Calculated properties

K2ZnSiTe4 in C222 by r2SCAN -> magnetic moment 0.00 μB per formula unit
hexagonal Cs2AuCdSb in P6_3/mmc by r2SCAN -> magnetic moment 0.00 μB/formula unit
Sn4As3 in R-3m by r2SCAN -> total spin moment 0.00 μB/formula unit
tetragonal RbK2AsO4 in I-42m by r2SCAN -> magnetic moment per formula unit 0.00 μB
CoAg in P-6m2 by PBE (remark: another spin order may be lower) -> total magnetic moment per formula unit 1.80 μB
orthorhombic CuNiVO4 in Imma by r2SCAN+U (remark: the magnetic order is undecided) -> net moment per formula unit 0.00 μB
Co3PtAl4 in R3 by LDA -> net moment per formula unit 0.00 μB
TlVCl3 in Pm-3m by r2SCAN+U -> net magnetic moment 0.00 μB per formula unit
tetragonal LaHfFe2 in I4/mmm by r2SCAN -> magnetic moment 4.25 μB per formula unit
triclinic ScNbO3 in P-1 by r2SCAN -> magnetic moment per formula unit 0.00 μB
LiGeVO4 in Cmcm by PBE+U -> net moment per formula unit 0.00 μB
cubic Ti2RuOs3Ge2 in Pn-3m by r2SCAN -> magnetic moment per formula unit 0.00 μB
inverse spinel diiron nickel tetraoxide in Imma by PBEsol -> total magnetic moment 1.91 μB per formula unit
L10 MnIr in P4/mmm by r2SCAN -> total magnetization per formula unit 0.00 μ_B
monoclinic NbV2O6 in Pc by r2SCAN+U -> net magnetic moment 3.00 μB per formula unit
orthorhombic HfH2(BH4) in Pban by r2SCAN+D4 -> total spin moment 0.00 μB/formula unit